Computed values

We ran r2SCAN on La3TiO4Cl5 in Pnma and found that its VB1–VB2 splitting is 0.00 eV.
We ran r2SCAN+rVV10 on In10SnS14 in Pm and found that its shear modulus G is 23 GPa and its E is 60 GPa.
We ran r2SCAN on La3Ir4P4 (lanthanum iridium phosphide) in Immm and found that its electronic DOS in a window of about ±0.4 eV centered on the Fermi energy is 0.353 states/eV per atom.
We ran r2SCAN+rVV10 with HSE06 band edges on a Te_I center in La2GeI2 in R-3m (in the growth regime where the defect forms most readily) and found that its formation energy ΔEf with the Fermi level at the center of the bandgap is 1.36 eV.
We ran r2SCAN+U on the (011) face of NiAu2F8 (nickel gold fluoride) in P2_1/c (F-terminated, with F, Au, F and F beneath) and found that its occupied surface-state level above the bulk VBM is 1.05 eV and its half the trace of the surface stress tensor (tensile positive) is 0.1 N/m.
We ran r2SCAN shifted to the HSE06 gap + SOC on Rb5TlI6 in C2/m and found that its n∞ is 1.80, its electronic dielectric constant is 3.26, its index of refraction n for 589 nm light is 1.86, its Δn(λ → ∞) is 0.001, its Δn(589 nm) is 0.001 and its Abbe coefficient is 18.
When Ta4Pd in I4/mmm is calculated with PET-MAD-S 1.6 (machine-learned potential), the bulk elastic modulus is 172 GPa.
We ran r2SCAN+U on CeNiV2O8 (cerium nickel vanadium oxide) in P-3m1 and found that its energy above the convex hull is 117 meV/atom and its theoretical density is 4.27 g/cm3.
We ran r2SCAN on Zr2CoP2 (zirconium cobalt phosphide) in P6_3/mmc and found that its N_4d(EF) of Zr in states/(eV·Zr atom) is 0.31, its N_3d(EF) of Co in states/(eV·Co atom) is 0.44 and its N_3p(EF) of P in states/(eV·P atom) is 0.054.
We ran r2SCAN on the Nb-Fe-Pt compound NbFe4Pt in F-43m and found that its elastic constant C11 is 299 GPa, its elastic constant C12 is 152 GPa and its elastic constant C44 is 122 GPa.
We ran r2SCAN on BaAg2HfF8 (barium silver hafnium fluoride) in P2/m and found that its energy above the convex hull is 97 meV/atom, its cohesive energy is 4.85 eV per atom, its theoretical density is 5.84 g/cm3 and its formation enthalpy with spin-orbit coupling is -3.087 eV per atom.
We ran r2SCAN+rVV10 on K3PS4 in Pnma (at a temperature of 300 K) and found that its cubic force at classical thermal amplitudes (% of harmonic) is 20, its percentage share of four-phonon interactions in the scattering of heat-conducting phonons is 17 and its off-diagonal contribution to lattice thermal conductivity in percent is 40.